DFT results

compound  symmetry  method  result
Hf<sub>2</sub>TeSH<sub>2</sub>Br<sub>2</sub>  Pm  PET-OMat-S+D3(BJ) (machine-learned potential)  unit cell volume (8 atoms) 151.8 Å³
CsNaLiAs  R3m  PET-OMAD-S+D3(BJ) (machine-learned potential)  unit cell volume (hexagonal axes) 349.2 Å³; number of atoms in the cell 12
SnMo<sub>2</sub>S<sub>5</sub>Te  P3m1  rev-vdW-DF2  unit cell volume 183.6 Å³; number of atoms in the cell 9
Nb<sub>4</sub>AlC<sub>3</sub> MAX phase  -  r²SCAN+rVV10  unit cell volume (Z = 2) 206.6 Å³